According to MACE-MPA-0+D3(BJ) (machine-learned potential), fluorite-type SiO2 in Fm-3m has an energy difference ΔE with respect to the P1 phase of 986.5 meV/atom.